Simulation summary

TaNiPt in Amm2, 1 + 1 superlattice by r2SCAN meta-GGA → avg. distance from Ni to its 12 NNs 2.769 Å